PBEsol+DMFT run on Hf4Ru3Co [Pmmm], -0.5% biaxial strain in the (001) plane finished: largest long-lived d-shell local moment in the paramagnetic state = 0.559 μB, instantaneous d-shell moment (maximum over sites) = 1.508 μB, quasiparticle mass enhancement = 1.511
PBEsol+DMFT run on B2 ruthenium monosilicide finished: largest long-lived d-shell local moment in the paramagnetic state = 0.000 μB, instantaneous d-shell moment (maximum over sites) = 1.397 μB, quasiparticle mass enhancement = 1.059
PBEsol+DMFT run on Ta2CrS6 [P-31m] finished: largest long-lived d-shell local moment in the paramagnetic state = 2.451 μB, instantaneous d-shell moment (maximum over sites) = 2.873 μB
PBEsol+DMFT run on Zn3MoN4 [Pmn21], W_Mo, 1 in 4 finished: largest long-lived d-shell local moment in the paramagnetic state = 0.066 μB, instantaneous d-shell moment (maximum over sites) = 1.652 μB
PBEsol+DMFT run on VPd6Au2 [C2/m] finished: largest long-lived d-shell local moment in the paramagnetic state = 1.415 μB, instantaneous d-shell moment (maximum over sites) = 2.288 μB, quasiparticle mass enhancement = 1.789
PBEsol+DMFT run on RuPt4Au [Amm2] finished: largest long-lived d-shell local moment in the paramagnetic state = 0.473 μB, instantaneous d-shell moment (maximum over sites) = 1.683 μB, quasiparticle mass enhancement = 1.139
PBEsol+DMFT run on vanadium tetraphosphide (VP4) [C2/c], +1.5% biaxial strain in the (100) plane, other dimensions held finished: largest long-lived d-shell local moment in the paramagnetic state = 0.741 μB, instantaneous d-shell moment (maximum over sites) = 2.012 μB, quasiparticle mass enhancement = 1.790
PBEsol+DMFT run on NbIrGa5 [P4/mmm], on the lattice of ZrIrGa5 finished: largest long-lived d-shell local moment in the paramagnetic state = 0.227 μB, instantaneous d-shell moment (maximum over sites) = 1.764 μB, quasiparticle mass enhancement = 1.089
PBEsol+DMFT run on Ni3InSnSe2 [R-3m], P_Se, 1 in 8 finished: largest long-lived d-shell local moment in the paramagnetic state = 0.075 μB, instantaneous d-shell moment (maximum over sites) = 0.986 μB
PBEsol+DMFT run on TiAu5 [Cmmm], at 15 GPa finished: largest long-lived d-shell local moment in the paramagnetic state = 0.594 μB, instantaneous d-shell moment (maximum over sites) = 1.714 μB, quasiparticle mass enhancement = 1.424
PBEsol+DMFT run on PtPdSb4 [Fd-3m] finished: largest long-lived d-shell local moment in the paramagnetic state = 0.009 μB, instantaneous d-shell moment (maximum over sites) = 0.733 μB, quasiparticle mass enhancement = 1.006
PBEsol+DMFT run on Ba3SrCo2O9 [P-3m1] finished: largest long-lived d-shell local moment in the paramagnetic state = 1.911 μB, instantaneous d-shell moment (maximum over sites) = 2.290 μB
PBEsol+DMFT run on V2W3C2N3 [P3m1], B_N (next to 6 W), 1 in 12 finished: largest long-lived d-shell local moment in the paramagnetic state = 0.108 μB, instantaneous d-shell moment (maximum over sites) = 1.716 μB
PBEsol+DMFT run on HfNb2WP4 [Pmm2] finished: largest long-lived d-shell local moment in the paramagnetic state = 0.115 μB, instantaneous d-shell moment (maximum over sites) = 1.716 μB, quasiparticle mass enhancement = 1.048
PBEsol+DMFT run on niobium gallium carbide MAX phase finished: largest long-lived d-shell local moment in the paramagnetic state = 0.093 μB, instantaneous d-shell moment (maximum over sites) = 1.695 μB, quasiparticle mass enhancement = 1.082
PBEsol+DMFT run on PtAgRu6 [P2/m] finished: largest long-lived d-shell local moment in the paramagnetic state = 0.149 μB, instantaneous d-shell moment (maximum over sites) = 1.599 μB, quasiparticle mass enhancement = 1.196